Computed values

Formula  Symmetry  Theory  Computed E_g^dir − E_g (TASK) [eV]
CoAlO3  R32  TASK  0.11